Calculated properties

1. In6P4SbAs (space group C222): r2SCAN meta-GGA volume of the conventional unit cell 663.3 Å³, number of atoms in the cell 24, volume per atom 27.64 Å³
2. Na2Cs2PBr (space group P4mm): PET-MAD-S 1.6 (machine-learned potential) volume of the conventional unit cell (6 atoms) 210.9 Å³
3. Zn3SSeTe (space group P3m1): Stillinger-Weber (force field) volume of the conventional unit cell 143.4 Å³, number of formula units Z 1, volume per atom 23.90 Å³
4. KO3Br (space group R3m): PET-OMat-S (machine-learned potential) volume of the conventional unit cell (hexagonal axes, 15 atoms) 284.0 Å³, volume per atom 18.94 Å³
5. chalcostibite copper antimony disulfide: HSE06 hybrid DFT volume of the conventional unit cell 337.1 Å³, number of atoms in the cell 16, volume per atom 21.07 Å³
6. CsCl-type RuSi (space group Pm-3m): DFT (PBE) volume of the conventional unit cell (2 atoms) 25.32 Å³
7. silicon carbide (space group I-4m2): DFT (PBEsol) volume of the conventional unit cell (20 atoms) 211.1 Å³
8. AlNi2KO6 (space group P-31m): r2SCAN+U volume of the conventional unit cell 130.0 Å³, number of atoms in the cell 10
9. rock-salt cesium chloride: DFT-LDA volume of the conventional unit cell (8 atoms) 306.8 Å³, volume per atom 38.35 Å³
10. BaB2TeO6 (space group R-3): r2SCAN meta-GGA volume of the conventional unit cell (hexagonal axes, Z = 3) 415.2 Å³
11. wurtzite-derived Zn2PN3: PET-OMat-S (machine-learned potential) volume of the conventional unit cell 258.4 Å³, number of atoms in the cell 24
12. SnNa (space group P4/mmm): PET-MAD-S 1.6 (machine-learned potential) volume of the conventional unit cell (Z = 1) 51.43 Å³, volume per atom 25.72 Å³
13. AlGaB2P4 (space group Amm2): PET-MAD-S 1.6 (machine-learned potential) volume of the conventional unit cell 250.8 Å³, number of formula units Z 2
14. S24AsI3 (space group R3m): r2SCAN meta-GGA volume of the conventional unit cell (hexagonal axes, 84 atoms) 2513 Å³
15. Mg2Pb3GeSn2S8 (space group C2/m): DFT (PBEsol) volume of the conventional unit cell (Z = 2) 718.7 Å³
16. AlHg3CuO5 (space group P21): r2SCAN+rVV10 volume of the conventional unit cell (80 atoms) 1156 Å³, volume per atom 14.45 Å³
17. GaSbBN3 (space group P3m1): rev-vdW-DF2 volume of the conventional unit cell (Z = 2) 171.3 Å³
18. Zn2HgTe3 (space group C2): r2SCAN meta-GGA volume of the conventional unit cell 337.3 Å³, number of formula units Z 2
19. ZnPdRhMg (space group F-43m): r2SCAN-L volume of the conventional unit cell (16 atoms) 231.3 Å³
20. MgHgCd6S4Se4 (space group Pm): r2SCAN meta-GGA volume of the conventional unit cell 429.7 Å³, number of formula units Z 1, volume per atom 26.86 Å³
21. ordered Ba0.75Sr0.25O (space group Pm-3m): DFT (PBE) volume of the conventional unit cell (8 atoms) 167.2 Å³
22. AlIn3O6 (space group R3): MACE-MPA-0 (machine-learned potential) volume of the conventional unit cell (hexagonal axes) 357.0 Å³, number of formula units Z 3
23. InCu3P2O8 (space group C2/m): DFT (PBEsol) volume of the conventional unit cell 319.1 Å³, number of formula units Z 2
24. MoW3S4Se4 (space group Pmm2): PET-OMat-S+D3(BJ) (machine-learned potential) volume of the conventional unit cell 224.4 Å³, number of formula units Z 1, volume per atom 18.70 Å³
25. germanium difluoride (space group Pnma): PET-OMAD-S (machine-learned potential) volume of the conventional unit cell 182.2 Å³, number of formula units Z 4
26. In4BSb5 (space group Imm2): HSE06 hybrid DFT volume of the conventional unit cell 619.9 Å³, number of atoms in the cell 20
27. KCsPH (space group P3m1): DFT (PBEsol) volume of the conventional unit cell (Z = 1) 119.7 Å³
28. Nb3GaN6 (space group P1): r2SCAN meta-GGA volume of the conventional unit cell 1003 Å³, number of atoms in the cell 80
29. CuLuS2 (space group P3m1): r2SCANh volume of the conventional unit cell (4 atoms) 78.08 Å³
30. In4GaAs2Bi3 (space group R3m): r2SCAN meta-GGA volume of the conventional unit cell (hexagonal axes) 992.6 Å³, number of atoms in the cell 30
31. Hg2ZrDy (space group Fm-3m): r2SCAN meta-GGA volume of the conventional unit cell 372.6 Å³, number of atoms in the cell 16, volume per atom 23.29 Å³
32. Pd2CuSn (space group P4/mmm): DFT (PBEsol) volume of the conventional unit cell 60.27 Å³, number of formula units Z 1